Compound; Space group; Functional; Remark; Result
TaNb6Ir; #65; r²SCAN; -; conventional cell volume (Z = 2) 277.3 Å³
K3Cd2Cl7; #139; MACE-MPA-0 (machine-learned potential); -; conventional cell volume (Z = 2) 731.6 Å³
AlGeP; #156; r2SCAN+SOC; -; unit cell volume (Z = 2) 128.3 Å³
MgY2; #63; r²SCAN; -; volume of the conventional unit cell (12 atoms) 353.9 Å³
YTiHfIr2; #119; r2SCAN+D3(BJ)-ATM; -; volume of the conventional unit cell (10 atoms) 203.0 Å³
Y2FeZnC; #123; r²SCAN; -; unit cell volume (Z = 1) 89.31 Å³
MgGe2I6; C2/m; r2SCAN+rVV10; -; conventional cell volume (18 atoms) 635.5 Å³
Ho3Ni3Sb4; I-43d; GGA-PBE; -; "unit-cell volume 844.8 Å³; number of atoms in the cell 40; volume per atom 21.12 Å³"
CsMnFeCl6; #163; r²SCAN; not the ground state; "volume of the unit cell (Z = 2) 560.2 Å³; volume per atom 31.12 Å³"
Lu2MgAu2Se5; #156; HSEsol; -; "unit cell volume 278.6 Å³; number of formula units Z 1"
K3TlSnO2F4; #41; r2SCAN+rVV10; -; cell volume (44 atoms) 767.4 Å³
LiBeCl3; C2/m; r2SCAN+rVV10; -; "volume of the unit cell 381.2 Å³; number of atoms in the cell 20"
La5PbBi2; #40; r²SCAN; -; conventional cell volume (32 atoms) 1121 Å³
TaVCo6; #65; BEEF-vdW; doubtful; unit cell volume (16 atoms) 189.4 Å³
Y4CoPt3; #25; r²SCAN; -; unit cell volume (8 atoms) 176.6 Å³
Rh2Si; #62; r²SCAN; -; "unit cell volume 157.8 Å³; number of atoms in the cell 12"